Simulation summary

NaTc12Br25 (space group P-1, triclinic) was studied in r2SCAN+rVV10, where its density equals 4.92 g/cm³, its energy above competing phases equals -22 meV/atom and its cohesive energy equals 3.67 eV/atom.